DFT results

We ran r2SCAN on Ca$_4$HfAs$_4$ (space group No. 12) and found that its unit cell volume (36 atoms) is 934.6 Å³.
When Cu$_4$AgSn (space group No. 12) is calculated with PET-MAD-S 1.6 (machine-learned potential) (remark: doubtful: it relaxed to a cell whose proportions differ from the given one's by over 8%), the cell volume V is 170.2 Å³, the number of formula units Z is 2 and the volume per atom is 14.18 Å³.
When BaSb$_2$O$_6$ (barium antimonate) (space group No. 193) is calculated with r2SCAN, the unit-cell volume (Z = 2) is 284.4 Å³.
We ran HSE06 on rhombohedral BaSrSe2O6 (space group R-3, no. 148) and found that its volume of the conventional unit cell (hexagonal axes, 30 atoms) is 544.1 Å³.
When InAlGa2Se6 (space group Cm) is calculated with r2SCAN, the cell volume V is 476.0 Å³, the number of formula units Z is 2 and the volume per atom is 23.80 Å³.
When PbSe (lead selenide) (space group No. 63) is calculated with LDA, the volume of the unit cell (8 atoms) is 214.1 Å³.
We ran r2SCAN on Ba$_2$SrAg (space group No. 123) and found that its unit cell volume is 188.5 Å³ and its number of atoms in the cell is 4.
When AuAg$_4$ (space group No. 87) is calculated with r2SCAN, the conventional cell volume (Z = 2) is 173.6 Å³.
We ran PBEsol on MgCu$_4$Al (space group No. 216) and found that its unit cell volume is 318.0 Å³ and its number of atoms in the cell is 24.
When LuBiS$_3$ (space group No. 62) is calculated with HSE06, the unit cell volume is 454.0 Å³, the number of formula units Z is 4 and the volume per atom is 22.70 Å³.
We ran r2SCAN+SOC on Mg$_2$Rh$_3$In (space group No. 123) and found that its cell volume (Z = 1) is 91.99 Å³.
When InCrSe$_3$ (space group No. 36) is calculated with r2SCAN+rVV10, the unit-cell volume is 474.8 Å³, the number of formula units Z is 4 and the volume per atom is 23.74 Å³.
We ran r2SCAN on NaTlS (space group No. 156) and found that its unit cell volume is 81.80 Å³ and its number of atoms in the cell is 3.
We ran PBEsol on SrLaNaSTe$_2$ (space group No. 63) and found that its unit cell volume (Z = 4) is 714.9 Å³.
When GeSc$_2$Te$_4$ (space group No. 119) is calculated with PET-MAD-S 1.6 (machine-learned potential), the conventional cell volume (Z = 2) is 413.4 Å³.
We ran PBEsol on CoPtIr$_2$Si$_4$ (space group No. 6) and found that its cell volume (Z = 1) is 109.0 Å³.